Calculations on C8H22Al2F2N2O8P2 [No. 2] with r2SCAN+rVV10 yield a vibrational entropy at 50 K of 60 J/(mol K), a vibrational entropy at 100 K of 161 J/(mol K), a vibrational entropy at 200 K of 345 J/(mol K), a vibrational entropy at 298 K of 506 J/(mol K), a vibrational entropy at 600 K of 906 J/(mol K) and a vibrational entropy at 1000 K of 1316 J/(mol K).
With r2SCAN+rVV10, we obtain for ordered CuGa0.5Al0.5Te2 [No. 121] a vibrational entropy at 50 K of 23.6 J/(mol K), a vibrational entropy at 100 K of 60.8 J/(mol K), a vibrational entropy at 200 K of 116.4 J/(mol K), a vibrational entropy at 298 K of 153.2 J/(mol K), a vibrational entropy at 600 K of 221.2 J/(mol K) and a vibrational entropy at 1000 K of 271.6 J/(mol K).